Simulation summary

| crystal | symmetry | system | theory | remark | result |
|---|---|---|---|---|---|
| TiFeRuRh | No. 216 | - | r2SCAN | - | optical absorption per unit volume of a small spherical particle in water between 400 and 700 nm 7.3 μm²/μm³; optical absorption per unit volume of a small spherical particle in water between 700 and 1350 nm 3.2 μm²/μm³ |
| glassy Si40B46C14 (at.%, density 2.492 g/cm³) | - | - | r2SCAN+rVV10 | a learned potential made the glass | glass-limit thermal conductivity at 300 K from Cahill's formula 1.5 W/m-K; Cahill–Pohl κ_min(T → ∞) 2.2 W/m-K; v_L 9.54 km/s; transverse speed of sound 5.59 km/s |
| C12H14N2O3S | No. 2 | - | r2SCAN+rVV10 | - | theoretical smallest valence-to-conduction band separation at the same k-point 3.43 eV |
| SrMnAuP | No. 129 | - | r2SCAN | - | magnitude of C_Q(Mn) 15.7 MHz; highest NQR transition frequency for Mn 4.70 MHz; electric field gradient V_zz at P -0.60 ×10²¹ V/m²; phosphorus electric field gradient (EFG) asymmetry parameter 0.00 |
| P6_3/mmc Cr2AlC(0001) grown on R-3m RbTmO2(0001), coincidence cell 3 | - | - | r2SCAN+rVV10 | - | minimum atom–atom distance between film and substrate 3.86 Å; interface dipole potential 3.17 eV |
| Ca2CuIrO6 | C2/m | - | r2SCAN | - | asymptotic Curie temperature -140 K |
| ScInSn | No. 63 | - | r2SCAN | - | shear modulus of elasticity 42 GPa; elastic modulus (E) 104 GPa |
| Cu2(PO4)F(10-1) surface | No. 15 | terminated by O over CuO | r2SCAN | - | on-site magnetic moment μ of the outermost Cu atoms 0.64 Bohr magnetons |
| LaPtAl | No. 62 | - | r2SCAN | - | imaginary part of the interband dielectric function at 0.5 eV 60; imaginary part of the interband dielectric function at 0.75 eV 54; imaginary part of the interband dielectric function at 1 eV 47; imaginary part of the interband dielectric function at 1.25 eV 39; imaginary part of the interband dielectric function at 1.5 eV 27; imaginary part of the interband dielectric function at 2 eV 16 |
| AuAg2 | No. 12 | ε_biax = -0.75% in the (001) plane | r2SCAN | - | minimum optical phonon frequency ω_min at the Γ point (imaginary modes negative) 47.13 cm⁻¹ |
| Ca3HfO5 | P63/mmc | - | r2SCAN | - | net magnetization 0.00 μB/atom |
| Ti3Ta2B6 | Cmmm | - | r2SCAN | - | theoretical band-gap energy 0.00 eV |
| C4H8Br2O2Zn | No. 14 | - | r2SCAN+rVV10 | - | enthalpy of formation -0.47 eV/atom |
| LiCuPa2S5 | No. 36 | - | r2SCAN | - | formation energy relative to the convex hull 31 meV per atom; atomization energy per atom 5.25 eV/atom; mass density 6.81 g/cm3; formation energy with SOC -1.588 eV/atom |
| SrNi2(AsO4)2 | No. 110 | - | r2SCAN+U | - | bulk modulus 108 GPa |
| Ta5WCo4 | No. 123 | - | HISS | doubtful: a missing or small moment may come from starting with too little spin, or none | mean density of states in a window of roughly ±0.2 eV centred on E_F 0.603 states/eV per atom |
| Ba2GaAl4Ge3 | No. 115 | - | r2SCAN | - | DOS(E_F) 0.32 per eV per atom |
| Na2LiSb | No. 194 | - | PBEsol | - | mean atomic volume 25.4 A^3/atom |
| Na2Pb3PaSe6 | No. 12 | - | r2SCAN+rVV10 | - | Pb 6s PDOS per atom integrated over occupied states 2.0; mean energy of the filled lead 6s states measured from the valence band edge -8.09 eV; Pb 6p PDOS per atom integrated over occupied states 1.5; Pa 6d PDOS per atom integrated over occupied states 2.4; Pa 5f PDOS per atom integrated over occupied states 1.8; mean energy of the filled protactinium 5f states measured from the valence band edge -0.96 eV |
| Bi7Ta3O18 | No. 1 | valence-band holes | r2SCAN+SOC | The holes are so heavy that they may hop rather than move in bands, which the calculation assumes | thermoelectric power (TEP) at 600 K with doping of 1e+18 per cubic centimetre 697 μV K⁻¹; thermoelectric power (TEP) at 600 K with doping of 1e+19 per cubic centimetre 498 μV K⁻¹; thermoelectric power (TEP) at 600 K with doping of 1e+20 per cubic centimetre 299 μV K⁻¹; thermoelectric power (TEP) at 600 K with doping of 1e+21 per cubic centimetre 90 μV K⁻¹ |
| K3Pu2TiS6 | No. 12 | - | r2SCAN | - | depth of the other spin channel's band edge below the valence band maximum 1.80 eV; opposite-spin conduction band edge above the CBM 0.57 eV |
| I4_1/amd HfSiO4(110) grown on P4_2/mnm TiO2(100), coincidence cell 2 | - | - | r2SCAN+rVV10 with HSE06 band edges | - | valence-band edge of HfSiO4 above that of TiO2 -0.808 eV; conduction-band edge of HfSiO4 above that of TiO2 3.11 eV |
| Pt2ZnIn | No. 139 | - | r2SCAN | - | magnitude of C_Q(In) 119 MHz; highest NQR transition frequency for In 19.8 MHz |
| Ca2Ga2Si | C2/m | - | r2SCAN | - | bulk modulus 53 GPa |